Calculations on monoclinic W₂Mo₃S₂Se₈ [Cm] with rVV10 yield a cell volume of 624.1 Å³, a number of atoms in the cell of 30 and a volume per atom of 20.80 Å³.

With r2SCAN+rVV10, we obtain for tetragonal K₂TeBr₂Cl₄ [I4/m] a volume of the unit cell of 532.1 Å³, a number of formula units Z of 2 and a volume per atom of 29.56 Å³.

Calculations on tetragonal KH₄WNS₄ [I-4] with r2SCAN+rVV10 yield a unit cell volume of 426.3 Å³ and a number of atoms in the cell of 22.

With HSEsol, we obtain for C40 VSi2 [P6422] a unit-cell volume of 109.5 Å³, a number of atoms in the cell of 9 and a volume per atom of 12.17 Å³.